First-principles data

IrNi3Se8 in P-3m1, sheet, 3 layers
functional: PBEsol
density of states within about 0.2 eV of the Fermi level: 0.410 states/eV per atom

AlGaMg in I4mm
functional: SCAN
density of states within about 0.2 eV of the Fermi level: 0.362 states/eV per atom
mean Fermi velocity: 12.39 10⁵ m/s

FePSe4 in C2/m
functional: LDA
density of states within about 0.2 eV of the Fermi level: 0.529 states/eV per atom
spin polarisation near the Fermi level: -86.59 %
largest spin moment on one atom: 0.999 μB

AuCuHfIn in F-43m
functional: WC
density of states within about 0.2 eV of the Fermi level: 0.341 states/eV per atom

LaYCu2 in Amm2, on the lattice of LaYPd2
functional: WC
density of states within about 0.2 eV of the Fermi level: 0.944 states/eV per atom
mean Fermi velocity: 2.545 10⁵ m/s

MoRu in R-3m
functional: LDA
density of states within about 0.2 eV of the Fermi level: 1.000 states/eV per atom
mean Fermi velocity: 5.682 10⁵ m/s

Ta2CSeTe, sheet, two layers, parallel, Te over Ta
functional: rev-vdW-DF2
density of states within about 0.2 eV of the Fermi level: 0.179 states/eV per atom

IrMgMoRu in F-43m
functional: r²SCAN
density of states within about 0.2 eV of the Fermi level: 1.260 states/eV per atom
mean Fermi velocity: 2.108 10⁵ m/s

GaInIr2 in P4/mmm
functional: LDA
density of states within about 0.2 eV of the Fermi level: 0.328 states/eV per atom
mean Fermi velocity: 7.367 10⁵ m/s

MgZnZr in P4/nmm
functional: r²SCAN+D3(BJ)-ATM
density of states within about 0.2 eV of the Fermi level: 0.513 states/eV per atom

Ge2W in P6222
functional: PBEsol
density of states within about 0.2 eV of the Fermi level: 0.296 states/eV per atom
shear modulus (Hill average): 106.0 GPa
Young's modulus (Hill average): 268.0 GPa
elastic constant C11: 316.3 GPa
elastic constant C12: 88.58 GPa
elastic constant C13: 135.0 GPa

CFe6Ga2 in P4/mmm
functional: PBEsol
density of states within about 0.2 eV of the Fermi level: 0.743 states/eV per atom
spin polarisation near the Fermi level: -60.61 %
largest spin moment on one atom: 2.249 μB

Ni2P2Tb(100) surface in I4/mmm, 7.7 Å film
functional: PBEsol
remark: doubtful
density of states within about 0.2 eV of the Fermi level: 1.801 states/eV per atom

full-Heusler Ru2SiV, at 10 GPa
functional: LAK
remark: not the ground state
density of states within about 0.2 eV of the Fermi level: 0.523 states/eV per atom
mean Fermi velocity: 2.233 10⁵ m/s
spin polarisation near the Fermi level: 99.46 %
largest spin moment on one atom: 1.040 μB

Y5Zn(110) surface in P4/mmm, 10.0 Å film
functional: PBEsol
density of states within about 0.2 eV of the Fermi level: 1.673 states/eV per atom

AuFePd2 in R-3m
functional: PBEsol+SOC
density of states within about 0.2 eV of the Fermi level: 0.662 states/eV per atom
largest spin moment on one atom: 2.980 μB
largest orbital moment on one atom, in size: 0.081 μB

Ag5Sc4Zr(110) surface in P4/mmm, 7.1 Å film
functional: r²SCAN+D3(BJ)-ATM
density of states within about 0.2 eV of the Fermi level: 1.126 states/eV per atom

Ga2Te3 in R-3m
functional: LDA
density of states within about 0.2 eV of the Fermi level: 0.431 states/eV per atom

C4CoFeMn2 in I-4, on the lattice of Mn2FeCoN4
functional: BEEF-vdW
density of states within about 0.2 eV of the Fermi level: 0.391 states/eV per atom
spin polarisation near the Fermi level: -92.69 %
largest spin moment on one atom: 0.757 μB

Mg2ZnAl in P63/mmc
functional: r²SCAN
density of states within about 0.2 eV of the Fermi level: 0.300 states/eV per atom

Fe4GaOs2Sn in Amm2, -2.4% biaxial strain in the (010) plane
functional: rVV10
density of states within about 0.2 eV of the Fermi level: 0.992 states/eV per atom
spin polarisation near the Fermi level: -25.77 %
largest spin moment on one atom: 2.040 μB

Bi3NiPt in P21/m, at 4 GPa
functional: r²SCAN
density of states within about 0.2 eV of the Fermi level: 0.453 states/eV per atom

N2TaW in Cmc21
functional: PBEsol
density of states within about 0.2 eV of the Fermi level: 0.409 states/eV per atom
shear modulus (Hill average): 214.7 GPa
Young's modulus (Hill average): 542.9 GPa
Poisson's ratio (Hill average): 0.264
longitudinal speed of sound in a polycrystal: 6.526 km/s
transverse speed of sound in a polycrystal: 3.694 km/s

AlAs2Bi2In3 in P3m1, on the lattice of In3AlAs2Sb2
functional: mTASK
density of states within about 0.2 eV of the Fermi level: 0.032 states/eV per atom

CaCo2Zr in P4/mmm, on the lattice of CaZrIr2
functional: rSCAN
density of states within about 0.2 eV of the Fermi level: 0.763 states/eV per atom
spin polarisation near the Fermi level: -26.70 %
largest spin moment on one atom: 1.358 μB

Ga3NAs2 in P3m1
functional: LDA
density of states within about 0.2 eV of the Fermi level: 0.101 states/eV per atom

CGa2Re2Y in P4/mmm
functional: PBEsol
density of states within about 0.2 eV of the Fermi level: 0.437 states/eV per atom
shear modulus (Hill average): 95.88 GPa
Young's modulus (Hill average): 246.6 GPa
elastic constant C11: 459.4 GPa
elastic constant C12: 83.89 GPa
elastic constant C13: 103.9 GPa

As5Cu6Sr2(101) surface in I4/mmm, 4.1 Å film
functional: r²SCAN+rVV10+SOC
density of states within about 0.2 eV of the Fermi level: 0.246 states/eV per atom

S2SnTe2Ti in P3m1, on the lattice of ZrSnS2Te2
functional: HSE12s
density of states within about 0.2 eV of the Fermi level: 0.104 states/eV per atom

InNiSb(110) surface in F-43m, 10.9 Å film
functional: optB86b-vdW
density of states within about 0.2 eV of the Fermi level: 0.426 states/eV per atom

Al3Mo4 in P6/mmm
functional: HSEsol
density of states within about 0.2 eV of the Fermi level: 0.466 states/eV per atom

Ag2F6GaHg in C2/m
functional: HSE06
remark: doubtful: it relaxed to a cell whose proportions differ from the given one's by over 8%
density of states within about 0.2 eV of the Fermi level: 0.216 states/eV per atom